Simulation summary

HSE run on LiCuTe [F-43m] finished: calculated band gap E_g = 2.20 eV
r²SCAN run on monoclinic Fe6Ni2Pt [C2/m] finished: calculated band gap E_g = 0.00 eV
LAK run on D019 Ti3Al(10-10) surface, t_film = 19.7 Å finished: calculated band gap E_g = 0.00 eV; vs expt.: bulk Ti3Al (P63/mmc): band gap = 0 eV (metallic, no gap)
HSE run on orthorhombic MgCdTe2 [Pna2_1] finished: calculated band gap E_g = 2.49 eV
HSE run on trigonal Ge2Te3 [P-31c] finished: calculated band gap E_g = 1.45 eV
evGW0@PBEsol run on Sr3CaBr8 [I4/mmm] finished: calculated band gap E_g = 6.01 eV
r2SCANh run on cubic YPdAs [F-43m], same cell size and shape as YPdSb finished: calculated band gap E_g = 0.36 eV
HSEsol run on orthorhombic Hg3ZnTe4 [Fmm2] finished: calculated band gap E_g = 0.30 eV
PBEsol+D3(BJ) run on Mg2Cd3S3Se2 [Imm2] finished: calculated band gap E_g = 1.40 eV
r2SCAN0 run on trigonal Ba3CaSn2O8 [P-3m1] finished: calculated band gap E_g = 5.68 eV
MS-PBEl run on tetragonal AgAl3Bi2Se2 [P-4m2], pressure: 3 GPa (remark: doubtful: the gap is so narrow that the bands may be crossed or inverted) finished: calculated band gap E_g = 0.14 eV
HSE run on cubic ZnSi23 [Pm-3n] finished: calculated band gap E_g = 1.14 eV
HSEsol run on MgSO4 [I-4], (100) surface, 13.1 Å film finished: calculated band gap E_g = 6.66 eV
an optimally tuned hybrid with spin-orbit coupling run on orthorhombic Zn(C2H5N5)(CO3) [Pna2_1] finished: calculated band gap E_g = 7.54 eV
r²SCAN run on ZrNF [R-3m] finished: calculated band gap E_g = 2.44 eV
G0W0 from r2SCAN+U run on CdI2-type FeI2, at the r2SCAN+U+rVV10 geometry finished: calculated band gap E_g = 2.60 eV